DFT results

Sn$_2$InBi$_3$Se$_8$ (C2/m) by r2SCAN + spin-orbit coupling (remark: The undoped crystal's own electrons and holes change the coefficient by 10 μV/K or more up to 10²⁰ per cm³ at 300 K, up to 10²⁰ at 600 K and up to 10²¹ at 900 K, and the second set's often at heavier doping and lower temperature too. Those values, of which some even have their sign reversed, hang on the gap, and on giving electrons and holes the same relaxation time. r2SCAN usually makes a gap too narrow. HSE06 gives these bands a gap of 0.08 eV) => undoped Seebeck coefficient along the third-best conducting direction at 300 K 242 μV K⁻¹, undoped Seebeck coefficient along the third-best conducting direction at 600 K 226 μV K⁻¹, undoped Seebeck coefficient along the third-best conducting direction at 900 K 228 μV K⁻¹
CuRhSnS4 (Imma) by r2SCAN + spin-orbit coupling (remark: The undoped crystal's own electrons and holes change the coefficient by 10 μV/K or more up to 10¹⁸ per cm³ at 600 K and up to 10¹⁹ at 900 K, and the second set's often at heavier doping and lower temperature too. Those values, of which some even have their sign reversed, hang on the gap, and on giving electrons and holes the same relaxation time. r2SCAN usually makes a gap too narrow. HSE06 gives these bands a gap of 1.55 eV) => S$_{undoped}$(600 K) -410 μV K⁻¹, S$_{undoped}$(900 K) -356 μV K⁻¹
AlGaTe$_3$ (Cc) by r2SCAN + spin-orbit coupling (remark: The undoped crystal's own electrons and holes change the coefficient by 10 μV/K or more up to 10¹⁸ per cm³ at 900 K, and the second set's often at heavier doping and lower temperature too. Those values hang on the gap, and on giving electrons and holes the same relaxation time. r2SCAN usually makes a gap too narrow. HSE06 gives these bands a gap of 1.23 eV) => thermopower S (undoped, best-conducting direction, 600 K) -159 μV K⁻¹, thermopower S (undoped, best-conducting direction, 900 K) -198 μV K⁻¹, undoped Seebeck coefficient along the second-best conducting direction at 600 K -512 μV K⁻¹, undoped Seebeck coefficient along the second-best conducting direction at 900 K -320 μV K⁻¹, undoped Seebeck coefficient along the third-best conducting direction at 600 K -333 μV K⁻¹, undoped Seebeck coefficient along the third-best conducting direction at 900 K -263 μV K⁻¹
Sc2Rh5GeB2 (P4/mbm) by r2SCAN + spin-orbit coupling (remark: The undoped crystal's own electrons and holes change the coefficient by 10 μV/K or more up to 10²¹ per cm³ at 300 K, up to 10²¹ at 600 K and up to 10²¹ at 900 K, and the second set's often at heavier doping and lower temperature too. Those values, of which some even have their sign reversed, hang on the overlap, and on giving electrons and holes the same relaxation time. r2SCAN can close a real gap. HSE06 gives these bands no gap) => intrinsic Seebeck coefficient along the a axis at 300 K -11 μV K⁻¹, intrinsic Seebeck coefficient along the a axis at 600 K -25 μV K⁻¹, intrinsic Seebeck coefficient along the a axis at 900 K -38 μV K⁻¹, thermopower S (undoped, c direction, 300 K) -13 μV K⁻¹, thermopower S (undoped, c direction, 600 K) -24 μV K⁻¹, thermopower S (undoped, c direction, 900 K) -33 μV K⁻¹
ZrLa$_2$S$_5$ (Pnma) by HSE06 + spin-orbit coupling => S$_{undoped}$(900 K) -77 μV K⁻¹
BaCuScS3 (Cmcm) by r2SCAN + spin-orbit coupling (remark: The undoped crystal's own electrons and holes change the coefficient by 10 μV/K or more up to 10¹⁸ per cm³ at 900 K, and the second set's often at heavier doping and lower temperature too. Those values hang on the gap, and on giving electrons and holes the same relaxation time. r2SCAN usually makes a gap too narrow. HSE06 gives these bands a gap of 1.76 eV) => S$_{undoped}$(600 K) -155 μV K⁻¹, S$_{undoped}$(900 K) -160 μV K⁻¹
ThAs$_2$ (Pnma) by r2SCAN + spin-orbit coupling (remark: The undoped crystal's own electrons and holes change the coefficient by 10 μV/K or more up to 10²⁰ per cm³ at 300 K, up to 10²⁰ at 600 K and up to 10²⁰ at 900 K, and the second set's often at heavier doping and lower temperature too. Those values hang on the overlap, and on giving electrons and holes the same relaxation time. r2SCAN can close a real gap. HSE06 gives these bands no gap) => intrinsic Seebeck coefficient along the a axis at 300 K 3 μV K⁻¹, intrinsic Seebeck coefficient along the a axis at 600 K -8 μV K⁻¹, intrinsic Seebeck coefficient along the a axis at 900 K -15 μV K⁻¹, intrinsic Seebeck coefficient along the b axis at 300 K 40 μV K⁻¹, intrinsic Seebeck coefficient along the b axis at 600 K 56 μV K⁻¹, intrinsic Seebeck coefficient along the b axis at 900 K 48 μV K⁻¹
PdTbAs (Pnma) by r2SCAN + spin-orbit coupling (remark: The undoped crystal's own electrons and holes change the coefficient by 10 μV/K or more up to 10¹⁹ per cm³ at 300 K, up to 10²⁰ at 600 K and up to 10²⁰ at 900 K, and the second set's often at heavier doping and lower temperature too. Those values, of which some even have their sign reversed, hang on the overlap, and on giving electrons and holes the same relaxation time. r2SCAN can close a real gap. In the DFT code and without spin-orbit coupling, HSE06 gives these bands no gap) => intrinsic Seebeck coefficient along the a axis at 300 K 63 μV K⁻¹, intrinsic Seebeck coefficient along the a axis at 600 K -27 μV K⁻¹, intrinsic Seebeck coefficient along the a axis at 900 K -62 μV K⁻¹, intrinsic Seebeck coefficient along the b axis at 300 K 31 μV K⁻¹, intrinsic Seebeck coefficient along the b axis at 600 K 26 μV K⁻¹, intrinsic Seebeck coefficient along the b axis at 900 K 16 μV K⁻¹
HgTlAsS$_3$ (Cmce) by r2SCAN + spin-orbit coupling => S$_{undoped}$(900 K) -507 μV K⁻¹
ZnCdTeSe (R3m) by r2SCAN + spin-orbit coupling => intrinsic Seebeck coefficient along the a axis at 600 K -387 μV K⁻¹, intrinsic Seebeck coefficient along the a axis at 900 K -280 μV K⁻¹, thermopower S (undoped, c direction, 600 K) -788 μV K⁻¹, thermopower S (undoped, c direction, 900 K) -528 μV K⁻¹
ZnO (P3m1) by r2SCAN + spin-orbit coupling (remark: The undoped crystal's own electrons and holes change the coefficient by 10 μV/K or more up to 10¹⁸ per cm³ at 900 K, and the second set's often at heavier doping and lower temperature too. Those values hang on the gap, and on giving electrons and holes the same relaxation time. r2SCAN usually makes a gap too narrow. HSE06 gives these bands a gap of 2.44 eV) => S$_{undoped}$(900 K) -524 μV K⁻¹
MoP$_2$ (Cmc2$_1$) by r2SCAN + spin-orbit coupling (remark: The undoped crystal's own electrons and holes change the coefficient by 10 μV/K or more up to 10²¹ per cm³ at 300 K, up to 10²¹ at 600 K and up to 10²¹ at 900 K, and the second set's often at heavier doping and lower temperature too. Those values, of which some even have their sign reversed, hang on the overlap, and on giving electrons and holes the same relaxation time. r2SCAN can close a real gap. HSE06 gives these bands no gap) => S$_{undoped}$(300 K) 1 μV K⁻¹, S$_{undoped}$(600 K) 0 μV K⁻¹, S$_{undoped}$(900 K) -4 μV K⁻¹
AgYBaSe$_3$ (Cmcm) by HSE06 + spin-orbit coupling => intrinsic Seebeck coefficient along the a axis at 900 K -339 μV K⁻¹, intrinsic Seebeck coefficient along the b axis at 900 K -186 μV K⁻¹, thermopower S (undoped, c direction, 900 K) 274 μV K⁻¹
AgScS2 (P-3m1) by HSE06 + spin-orbit coupling => S$_{undoped}$(900 K) 169 μV K⁻¹
PbCl2-type ThS2 (Pnma) by HSE06 + spin-orbit coupling => S$_{undoped}$(900 K) -132 μV K⁻¹
Au$_2$SbS$_2$ (C2/m) by r2SCAN + spin-orbit coupling (remark: The undoped crystal's own electrons and holes change the coefficient by 10 μV/K or more up to 10¹⁸ per cm³ at 600 K and up to 10¹⁹ at 900 K, and the second set's often at heavier doping and lower temperature too. Those values, of which some even have their sign reversed, hang on the gap, and on giving electrons and holes the same relaxation time. r2SCAN usually makes a gap too narrow. HSE06 gives these bands a gap of 1.18 eV) => thermopower S (undoped, best-conducting direction, 600 K) -503 μV K⁻¹, thermopower S (undoped, best-conducting direction, 900 K) -363 μV K⁻¹, undoped Seebeck coefficient along the second-best conducting direction at 600 K -488 μV K⁻¹, undoped Seebeck coefficient along the second-best conducting direction at 900 K -341 μV K⁻¹, undoped Seebeck coefficient along the third-best conducting direction at 600 K 734 μV K⁻¹, undoped Seebeck coefficient along the third-best conducting direction at 900 K 560 μV K⁻¹
Ba$_2$GeTe$_2$S$_2$ (P2$_1$/m) by HSE06 + spin-orbit coupling => S$_{undoped}$(900 K) -208 μV K⁻¹
Sc$_2$Se$_3$ (R$\bar{3}$) by HSE06 + spin-orbit coupling => S$_{undoped}$(900 K) 386 μV K⁻¹
HgBeTe2 (Cm) by r2SCAN + spin-orbit coupling (remark: The undoped crystal's own electrons and holes change the coefficient by 10 μV/K or more up to 10¹⁸ per cm³ at 900 K, and the second set's often at heavier doping and lower temperature too. Those values hang on the gap, and on giving electrons and holes the same relaxation time. r2SCAN usually makes a gap too narrow. HSE06 gives these bands a gap of 1.37 eV) => thermopower S (undoped, best-conducting direction, 600 K) 341 μV K⁻¹, thermopower S (undoped, best-conducting direction, 900 K) 188 μV K⁻¹, undoped Seebeck coefficient along the second-best conducting direction at 600 K -574 μV K⁻¹, undoped Seebeck coefficient along the second-best conducting direction at 900 K -444 μV K⁻¹, undoped Seebeck coefficient along the third-best conducting direction at 600 K 135 μV K⁻¹, undoped Seebeck coefficient along the third-best conducting direction at 900 K 136 μV K⁻¹
AgCaP (P$\bar{6}$2m) by HSE06 + spin-orbit coupling => S$_{undoped}$(300 K) -52 μV K⁻¹, S$_{undoped}$(600 K) -28 μV K⁻¹, S$_{undoped}$(900 K) -18 μV K⁻¹
Ga$_2$SrBa$_2$As$_4$ (C2/m) by r2SCAN + spin-orbit coupling (remark: The undoped crystal's own electrons and holes change the coefficient by 10 μV/K or more up to 10¹⁹ per cm³ at 300 K, up to 10²⁰ at 600 K and up to 10²⁰ at 900 K, and the second set's often at heavier doping and lower temperature too. Those values, of which some even have their sign reversed, hang on the gap, and on giving electrons and holes the same relaxation time. r2SCAN usually makes a gap too narrow. HSE06 gives these bands a gap of 0.44 eV) => thermopower S (undoped, best-conducting direction, 300 K) -374 μV K⁻¹, thermopower S (undoped, best-conducting direction, 600 K) -239 μV K⁻¹, thermopower S (undoped, best-conducting direction, 900 K) -187 μV K⁻¹, undoped Seebeck coefficient along the second-best conducting direction at 300 K 244 μV K⁻¹, undoped Seebeck coefficient along the second-best conducting direction at 600 K 233 μV K⁻¹, undoped Seebeck coefficient along the second-best conducting direction at 900 K 228 μV K⁻¹
SrCa8Sb6 (R-3) by HSE06 + spin-orbit coupling => intrinsic Seebeck coefficient along the a axis at 900 K -234 μV K⁻¹, thermopower S (undoped, c direction, 900 K) 424 μV K⁻¹
MoN$_2$ (P6$_3$/mmc) by HSE06 + spin-orbit coupling => intrinsic Seebeck coefficient along the a axis at 900 K 61 μV K⁻¹, thermopower S (undoped, c direction, 900 K) 732 μV K⁻¹
AuAgTe (C2/m) by r2SCAN + spin-orbit coupling (remark: The undoped crystal's own electrons and holes change the coefficient by 10 μV/K or more up to 10²¹ per cm³ at 300 K, up to 10²¹ at 600 K and up to 10²¹ at 900 K, and the second set's often at heavier doping and lower temperature too. Those values hang on the overlap, and on giving electrons and holes the same relaxation time. r2SCAN can close a real gap. HSE06 gives these bands no gap) => thermopower S (undoped, best-conducting direction, 300 K) 9 μV K⁻¹, thermopower S (undoped, best-conducting direction, 600 K) 17 μV K⁻¹, thermopower S (undoped, best-conducting direction, 900 K) 19 μV K⁻¹, undoped Seebeck coefficient along the second-best conducting direction at 300 K 8 μV K⁻¹, undoped Seebeck coefficient along the second-best conducting direction at 600 K 18 μV K⁻¹, undoped Seebeck coefficient along the second-best conducting direction at 900 K 30 μV K⁻¹
Cd$_2$MgO$_3$ (P$\bar{3}$m1) by r2SCAN + spin-orbit coupling (remark: The undoped crystal's own electrons and holes change the coefficient by 10 μV/K or more up to 10¹⁸ per cm³ at 900 K, and the second set's often at heavier doping and lower temperature too. Those values hang on the gap, and on giving electrons and holes the same relaxation time. r2SCAN usually makes a gap too narrow. HSE06 gives these bands a gap of 2.08 eV) => S$_{undoped}$(900 K) -430 μV K⁻¹
monoclinic GeP by HSE06 + spin-orbit coupling => thermopower S (undoped, best-conducting direction, 600 K) 604 μV K⁻¹, thermopower S (undoped, best-conducting direction, 900 K) 385 μV K⁻¹, undoped Seebeck coefficient along the second-best conducting direction at 600 K -307 μV K⁻¹, undoped Seebeck coefficient along the second-best conducting direction at 900 K -212 μV K⁻¹, undoped Seebeck coefficient along the third-best conducting direction at 600 K -957 μV K⁻¹, undoped Seebeck coefficient along the third-best conducting direction at 900 K -747 μV K⁻¹
Ba$_2$LiSi$_3$ (Fddd) by HSE06 + spin-orbit coupling => thermopower S (undoped, c direction, 900 K) 96 μV K⁻¹
U$_2$Rb$_2$O$_7$ (P2$_1$/c) by r2SCAN + spin-orbit coupling => thermopower S (undoped, best-conducting direction, 900 K) -129 μV K⁻¹, undoped Seebeck coefficient along the second-best conducting direction at 900 K -348 μV K⁻¹, undoped Seebeck coefficient along the third-best conducting direction at 900 K 992 μV K⁻¹
Hg$_2$MgS$_3$ (Imm2) by r2SCAN + spin-orbit coupling (remark: The undoped crystal's own electrons and holes change the coefficient by 10 μV/K or more up to 10¹⁸ per cm³ at 900 K, and the second set's often at heavier doping and lower temperature too. Those values hang on the gap, and on giving electrons and holes the same relaxation time. r2SCAN usually makes a gap too narrow. HSE06 gives these bands a gap of 1.53 eV) => intrinsic Seebeck coefficient along the a axis at 600 K -384 μV K⁻¹, intrinsic Seebeck coefficient along the a axis at 900 K -264 μV K⁻¹, intrinsic Seebeck coefficient along the b axis at 600 K -740 μV K⁻¹, intrinsic Seebeck coefficient along the b axis at 900 K -466 μV K⁻¹, thermopower S (undoped, c direction, 600 K) -604 μV K⁻¹, thermopower S (undoped, c direction, 900 K) -386 μV K⁻¹
HfIn$_2$S$_3$ (P2$_1$/m) by HSE06 + spin-orbit coupling => thermopower S (undoped, best-conducting direction, 300 K) 199 μV K⁻¹, thermopower S (undoped, best-conducting direction, 600 K) 124 μV K⁻¹, thermopower S (undoped, best-conducting direction, 900 K) 93 μV K⁻¹, undoped Seebeck coefficient along the second-best conducting direction at 300 K -270 μV K⁻¹, undoped Seebeck coefficient along the second-best conducting direction at 600 K -205 μV K⁻¹, undoped Seebeck coefficient along the second-best conducting direction at 900 K -188 μV K⁻¹
In$_4$Se$_3$S (P6$_3$mc) by r2SCAN + spin-orbit coupling (remark: The undoped crystal's own electrons and holes change the coefficient by 10 μV/K or more up to 10¹⁸ per cm³ at 900 K, and the second set's often at heavier doping and lower temperature too. Those values hang on the gap, and on giving electrons and holes the same relaxation time. r2SCAN usually makes a gap too narrow. HSE06 gives these bands a gap of 1.25 eV) => S$_{undoped}$(600 K) -303 μV K⁻¹
Hg$_2$MgSe$_3$ (Imm2) by HSE06 + spin-orbit coupling => S$_{undoped}$(600 K) -567 μV K⁻¹, S$_{undoped}$(900 K) -372 μV K⁻¹